DFT results

r²SCAN gives half-Heusler IrMnSn a cell volume of 231.0 Å³ and a number of formula units Z of 4.
r²SCAN gives La6WO12 [R-3] a unit-cell volume (hexagonal axes, Z = 3) of 913.7 Å³.
GGA-PBEsol gives cubic FePtV6 [#200] a volume of the unit cell (8 atoms) of 102.2 Å³.
HISS gives orthorhombic FeNbTa [#74] a unit cell volume of 184.7 Å³ and a number of atoms in the cell of 12.
r²SCAN gives tetragonal PbSr4Te5 [#87] a unit cell volume (20 atoms) of 744.4 Å³.
GGA-PBE gives trigonal C2SiTa [#156] a volume of the conventional unit cell (Z = 2) of 99.54 Å³ and a volume per atom of 12.44 Å³.
MACE-MPA-0 (a learned potential that was trained on PBE), at its own relaxed structure and not DFT's predicts that rock salt NTh has a unit-cell volume (8 atoms) of 139.5 Å³.
r²SCAN predicts that Ga3InN4 [Cm] has a volume of the unit cell (32 atoms) of 397.8 Å³.
PET-OMat-S+D3(BJ) (machine-learned potential) gives W2S3Te [Imm2] a unit cell volume of 469.1 Å³ and a number of formula units Z of 4.
GGA-PBEsol gives rhombohedral BCa2Cu [#160] a volume of the unit cell (hexagonal axes) of 268.0 Å³ and a number of atoms in the cell of 12.
HSE06+D3 gives rhombohedral LuO3Tm [#148] a unit-cell volume (hexagonal axes) of 401.7 Å³ and a number of formula units Z of 6.
r²SCAN gives monoclinic wolframite-type CuO4W (remark: not the ground state) a conventional cell volume (Z = 2) of 130.3 Å³.
GGA-PBEsol gives RbSi2N2I3 [Pmmn] a volume of the conventional unit cell (16 atoms) of 388.8 Å³.
PET-OMat-S+D3(BJ) (machine-learned potential) gives monoclinic As2Te3 [#12] a cell volume (Z = 4) of 551.0 Å³.
GGA-PBEsol gives KAlHf2O6 [Amm2] a cell volume of 354.9 Å³, a number of formula units Z of 2 and a volume per atom of 17.74 Å³.
GGA-PBE gives orthorhombic Mo2NbO8Ti [#47] a conventional cell volume of 135.6 Å³, a number of formula units Z of 1 and a volume per atom of 11.30 Å³.